Formula, Symmetry, System, Theory, Result
Ga4MgMnSe8, "C2, #5", -, r2SCAN+rVV10, hole mass (along b) 2.1 m_e; hole mass (at 9° from [10−1]) 3.0 m_e; hole mass (at 9° from [101]) 4.3 m_e
AgBiF4(100) surface, "I41md, #109", film thickness 11.5 Å, HSE06, surface electron affinity 3.14 eV
orthorhombic zirconium(IV) nitride, -, "vacancy-mediated nitrogen self-diffusion, ion charge: -3, path: the easiest", r2SCAN on a learned potential's paths, migration barrier 1.62 eV
t-lanthanum niobate, -, oxygen interstitial (O(i)), r2SCAN with HSE06 band edges, transition level above valence band (+2/+1) 0.73 eV; transition level below conduction band (+2/+1) 5.04 eV; transition level above valence band (+1/0) 1.13 eV; transition level below conduction band (+1/0) 4.65 eV; transition level above valence band (0/-2) 2.49 eV; transition level below conduction band (0/-2) 3.28 eV